| formula | symmetry | theory | valley splitting of the valence edge in r2SCAN [meV] |
|---|---|---|---|
| SnCdBi₂O₆ | No. 146 | r2SCAN with spin-orbit coupling | 6 |